Within HSE06, Pr2CoCrO6 in No. 148 (remark: another spin order may be lower) is found to have a magnetic moment of 7.0 μB/formula unit.

LiPdH2 in No. 141 was studied in r2SCAN, where its magnetic moment equals 0.00 μB/formula unit.

B2 NiGa in Pm-3m was studied in revTPSS, where its magnetic moment equals 0.00 μB/formula unit.

Within r²SCAN+D4, Bi2S3 in No. 164 is found to have a magnetic moment of 0.00 μB/formula unit.

Within r²SCAN+U, YUSi2O8 in I-4m2 is found to have a magnetic moment of 0.00 μB/formula unit.

Within HSE06+D3, Hg2Ge2AsP3 in No. 5 is found to have a magnetic moment of 0.00 μB/formula unit.

Within r²SCANh, LiBiHgAl2Te3 in No. 25 is found to have a magnetic moment of 0.00 μB/formula unit.

Within LDA, TaMnIrRh in No. 119 is found to have a magnetic moment of 0.00 μB/formula unit.

Within PBEsol, Mn4FeRu3Ni4Sn4 in No. 215 (remark: another spin order may be lower) is found to have a magnetic moment of 18.22 μB/formula unit.

Ag3HgF7 in No. 8 was studied in r2SCAN, where its magnetic moment equals 0.00 μB/formula unit.

Within r2SCAN, Ba2ZnSi2O7 in No. 15 is found to have a magnetic moment of 0.00 μB/formula unit.

Within r2SCAN, La2Fe2C2N in No. 12 is found to have a magnetic moment of 0.00 μB/formula unit.

Within r2SCAN, CaIrSn2 in No. 63 is found to have a magnetic moment of 0.00 μB/formula unit.

Within r2SCAN, Ta2O3F3 in I213 is found to have a magnetic moment of 1.0 μB/formula unit.

Mn2Co3Ge in No. 164 was studied in r2SCAN, where its magnetic moment equals 9.01 μB/formula unit.

Within r2SCAN, Sc2Os3Al in P63/mmc is found to have a magnetic moment of 0.00 μB/formula unit.